Computed values

With DFT-PBEsol, we obtain for MgCd2ZnSe4 in Cm a unit cell volume of 417.1 Å³ and a number of formula units Z of 2. With r²SCAN+U, we obtain for NaMoO2 in R-3m a unit cell volume (hexagonal axes, 12 atoms) of 140.5 Å³. Calculations on α-Fe2O3 in R-3c with DFT (r2SCAN) yield a unit cell volume (hexagonal axes, Z = 6) of 298.2 Å³. With r²SCAN+rVV10, we obtain for Na3Ce2ThSe6 in C2/m a unit cell volume (24 atoms) of 649.2 Å³. Calculations on lanthanum yttrium oxide (LaYO3) in P3m1 with DFT-PBE yield a unit cell volume of 76.31 Å³ and a number of atoms in the cell of 5. Calculations on KLiTiF6 in P21/c with DFT (r2SCAN) yield a unit cell volume (Z = 4) of 497.9 Å³ and a volume per atom of 13.83 Å³. Calculations on Sn2Pb2GeSTe4 in Imm2 with DFT-PBEsol yield a unit cell volume of 604.4 Å³ and a number of formula units Z of 2. With HSE06+D3, we obtain for alpha-zinc phosphide a unit cell volume of 712.0 Å³, a number of formula units Z of 8 and a volume per atom of 17.80 Å³. Calculations on AlInGa4P2As4 in C222 with optB88-vdW yield a unit cell volume (Z = 2) of 563.9 Å³. With DFT (LDA), we obtain for IrAuSn4 in P4/mmm a unit cell volume (6 atoms) of 136.0 Å³. With DFT (r2SCAN), we obtain for Sn2GeSeTe2 in P3m1 a unit cell volume of 178.2 Å³ and a number of formula units Z of 1. With DFT (r2SCAN), we obtain for Pt3ZnB in P-62m a unit cell volume of 208.4 Å³ and a number of atoms in the cell of 15.